Computed values

HSE06 predicts that magnesite (MgCO3) has an ε(0) of 6.7. In the lab, it shows a static permittivity of 8.1 (291 K, at 200 kHz).
PBEsol predicts that 2H-AlN (+3% uniaxial deformation along [11-20]) has an ε(0) of 8.9. As measured, unstrained AlN (P63mc) has a static permittivity of 8.9 (at 1 GHz).
PBEsol gives GeSiO4 (space group #65) (+2.4% strain along [001], no Poisson relaxation) an ε(0) of 12.9.
PBEsol gives BaSr2Al3Si3H3 (space group #146) (remark: doubtful) an ε(0) of 20.0.
r2SCAN+rVV10 gives Sr3Ru(CN)4 (space group #1) an ε(0) of 12.4.
r2SCAN+rVV10 predicts that Cs2ZnF4 (space group #139) has an ε(0) of 7.3.
r2SCAN gives Sr7H12Br2 (space group #174) an ε(0) of 9.5.
r2SCAN+rVV10 predicts that LiBiS2 (space group #12) has an ε(0) of 167.2.
r2SCAN predicts that KLi2NbS4 (space group I-42m) has an ε(0) of 8.7.
r2SCAN predicts that NaSbTe2 (space group C2/c) has an ε(0) of 45.3.
PBEsol predicts that Li8Se3S (space group #221) has an ε(0) of 7.8.
PBEsol gives Rb4GaVF12 (space group P-3m1) (-1.5% uniaxial strain along [0001]) (remark: doubtful) an ε(0) of 6.7.